Computed values

a-Se-Ge-S (28 at.% Ge and 19 at.% S, balance Se) by r²SCAN+rVV10 (remark: a learned potential made the glass) → phonon entropy at room temperature 4.50 k_B per atom, zero-point vibrational energy 32.5 meV/atom
Y$_{3}$Fe$_{7}$Co$_{2}$ (R$\bar{3}$m, #166) by DFT (r2SCAN) → E$_{hull}$ 54 meV/atom, E$_{coh}$ per atom 4.57 eV per atom, density of states at the Fermi level 0.55 per eV per atom, bare electronic specific heat coefficient γ 15.5 mJ/(mol K²), mass per unit volume 6.88 g cm⁻³
Ca$_{8}$Bi$_{3}$Sb$_{3}$ (C2, #5) by r²SCAN+rVV10 → E$_{hull}$ 15 meV/atom, E$_{coh}$ per atom 3.52 eV per atom, density of states at the Fermi level 0.66 per eV per atom, bare electronic specific heat coefficient γ 21.8 mJ/(mol K²), mass per unit volume 5.07 g cm⁻³, spin-orbit-corrected formation energy per atom -1.122 eV per atom
BeSiP$_{2}$ (I$\bar{4}$2d, #122) by r²SCAN, harmonic, at constant volume → C$_{v}$ (r2SCAN, harmonic, T = 298 K) 74.4 J/(mol K)